strontium indium oxide Sr$_{2}$In$_{2}$O$_{5}$ (C2/m) / DFT-r2SCAN / frequency of the most intense Raman mode: 519 cm⁻¹ / area percentage of the strongest Raman peak: 42 / Raman efficiency of the strongest peak: 93 ×10⁻⁹ per cm per sr / Raman efficiency (total): 220 ×10⁻⁹ per cm per sr / mean ε$_{∞}$: 4.02
DyInCu3Au (R3m) / DFT-r2SCAN / calculated band gap: 0.00 eV